When Cd2HgIn3Sb3S3 in Cm is calculated with r²SCAN, the volume of the unit cell is 736.1 Å³ and the number of atoms in the cell is 24.
When Mg2ScAl3O8 in R-3m is calculated with OFR2, the volume of the unit cell (hexagonal axes, Z = 3) is 422.4 Å³.
When Ba2LaPaO6 in Fm-3m is calculated with HSE06, the volume of the unit cell is 735.2 Å³ and the number of atoms in the cell is 40.
We ran r²SCAN+rVV10 on PaS2I in Pmmn and found that its volume of the unit cell (8 atoms) is 238.6 Å³.
When delafossite AgInO2 is calculated with HSE06, the volume of the unit cell (hexagonal axes, 12 atoms) is 177.7 Å³.
We ran vdW-DF-cx on Au4BC in P4/mmm and found that its volume of the unit cell is 89.00 Å³ and its number of formula units Z is 1.
We ran HSE06 on Bi2(SeO3)3 in P2_1/c and found that its volume of the unit cell is 913.4 Å³, its number of atoms in the cell is 56 and its volume per atom is 16.31 Å³.
When In4O4TeSe in Cmmm is calculated with SevenNet-l3i5 (machine-learned potential), the volume of the unit cell is 333.6 Å³, the number of atoms in the cell is 20 and the volume per atom is 16.68 Å³.
We ran SevenNet-l3i5 (machine-learned potential) on Hf2Fe2Zn in Immm and found that its volume of the unit cell (Z = 2) is 156.7 Å³ and its volume per atom is 15.67 Å³.
We ran r²SCAN+rVV10 on Cd2GeTe2Se in R3m and found that its volume of the unit cell (hexagonal axes) is 539.8 Å³ and its number of atoms in the cell is 18.
We ran HSE06 on ZnBeS2 in I-42d and found that its volume of the unit cell is 270.1 Å³, its number of formula units Z is 4 and its volume per atom is 16.88 Å³.
When MgSiO3 in C2/m is calculated with MACE-MPA-0 (machine-learned potential), the volume of the unit cell is 188.6 Å³, the number of formula units Z is 4 and the volume per atom is 9.432 Å³.
We ran rigid-ion Morse (force field) on α-quartz GeO2 in P3221 and found that its volume of the unit cell is 149.6 Å³ and its number of atoms in the cell is 9.
When NbBr5 in P-1 is calculated with r²SCAN-L, the volume of the unit cell (Z = 2) is 395.6 Å³ and the volume per atom is 32.97 Å³.
We ran PBEsol on LuSeF in Cmcm and found that its volume of the unit cell is 241.7 Å³ and its number of atoms in the cell is 12.
When TiCoPtCu in F-43m is calculated with PBEsol, the volume of the unit cell (16 atoms) is 205.7 Å³.
We ran r²SCAN on Tl3InSb2Te2Se4 in P2/m and found that its volume of the unit cell (24 atoms) is 763.0 Å³.
We ran PBEsol on Zn4Cd3InGa4 in I4mm and found that its volume of the unit cell is 443.2 Å³, its number of formula units Z is 2 and its volume per atom is 18.47 Å³.
We ran SevenNet-l3i5 (machine-learned potential) on In2SbAs in P-6m2 and found that its volume of the unit cell is 322.8 Å³ and its number of formula units Z is 3.
When InGa5AsBi5 in P3m1 is calculated with PET-MAD-S 1.6 (machine-learned potential), the volume of the unit cell (Z = 1) is 377.1 Å³.
When β-Al2TiO5 in Cmcm is calculated with r²SCAN, the volume of the unit cell (32 atoms) is 324.7 Å³.
When K3Sb in P6_3/mmc is calculated with HSE06, the volume of the unit cell (8 atoms) is 346.6 Å³ and the volume per atom is 43.32 Å³.
When ordered CdSe0.5S0.5 in P6_3mc is calculated with PBEsol, the volume of the unit cell is 211.8 Å³ and the number of atoms in the cell is 8.
We ran PBE on CeRh3B2 in P6/mmm and found that its volume of the unit cell (6 atoms) is 80.70 Å³ and its volume per atom is 13.45 Å³.
We ran r²SCAN+SOC on Ti3NbCN3 in P4/mmm and found that its volume of the unit cell is 79.81 Å³, its number of formula units Z is 1 and its volume per atom is 9.976 Å³.
When Sn2MoO4 in P4_2/m is calculated with r²SCAN+rVV10, the volume of the unit cell is 425.6 Å³ and the number of formula units Z is 4.
We ran r²SCAN+U on SrCo(TeO3)2 in P2_1 and found that its volume of the unit cell is 301.0 Å³ and its number of atoms in the cell is 20.
We ran r²SCAN0 on vaterite-type YBO3 in C2/c and found that its volume of the unit cell is 644.4 Å³, its number of atoms in the cell is 60 and its volume per atom is 10.74 Å³.
When PbTiTeO6 in P-31c is calculated with r²SCANh, the volume of the unit cell (18 atoms) is 251.6 Å³.
We ran MACE-MPA-0 (machine-learned potential) on AlN in R3m and found that its volume of the unit cell (hexagonal axes, 30 atoms) is 321.3 Å³.
When NaLi3Cr2O8 in C2/m is calculated with PBEsol, the volume of the unit cell is 320.9 Å³, the number of formula units Z is 2 and the volume per atom is 11.46 Å³.
When BaTiP2 in R-3m is calculated with r²SCAN, the volume of the unit cell (hexagonal axes) is 273.5 Å³, the number of formula units Z is 3 and the volume per atom is 22.79 Å³.